Calculated properties

| formula | symmetry | functional | unit cell volume [Å³] | number of atoms in the cell |
|---|---|---|---|---|
| VNi$_{2}$Se$_{6}$ | #12 | r²SCAN+rVV10 | 360.1 | 18 |